{"compound": "Be3Al2P4", "space_group": "I-42m", "method": "DFT-r2SCAN", "conventional cell volume (Z = 2) [Å³]": 293.9}
{"compound": "PbCd2Zn4In8Se20", "space_group": "P1", "method": "r²SCAN+rVV10", "cell volume [Å³]": 954.8, "number of atoms in the cell": 35}
{"compound": "Cu2AsTe", "space_group": "Pmm2", "method": "DFT-r2SCAN", "cell volume V (Z = 1) [Å³]": 81.00}
{"compound": "Zn2Ga6Sn", "space_group": "C2/m", "method": "DFT-r2SCAN", "unit cell volume [Å³]": 334.1, "number of atoms in the cell": 18}
{"compound": "B2 YIn", "method": "DFT-PBE", "unit-cell volume (Z = 1) [Å³]": 53.42, "volume per atom [Å³]": 26.71}
{"compound": "Fe5CoPt4", "space_group": "Pmmm", "method": "EAM (force field)", "volume of the unit cell (10 atoms) [Å³]": 125.1}
{"compound": "NbO2", "space_group": "Fm-3m", "method": "DFT-PBEsol", "volume of the unit cell [Å³]": 120.9, "number of formula units Z": 4, "volume per atom [Å³]": 10.08}
{"compound": "Li2PtIn", "space_group": "F-43m", "method": "r²SCAN+rVV10", "volume of the unit cell [Å³]": 250.7, "number of formula units Z": 4}